First-principles data

GePd2SiY (I4mm) / r2SCAN / bulk elastic modulus: 132 GPa
V4ZnGeN2 (P-6m2) / r2SCAN / bulk elastic modulus: 136 GPa
K2LiNa3Ni2O4 (C222) / PBEsol / bulk elastic modulus: 45 GPa
MnNi4 (Immm) / r2SCAN / bulk elastic modulus: 188 GPa
octalithium plumbate (R-3) / r2SCAN / bulk elastic modulus: 91 GPa
CoRh5Ga4 (P4/mmm) / r2SCAN / bulk elastic modulus: 211 GPa
BaCo2N2 (I4/mcm) / r2SCAN / bulk elastic modulus: 89 GPa
IrNiPtSi3 (R3m) / PET-OMat-S (machine-learned potential) / bulk elastic modulus: 138 GPa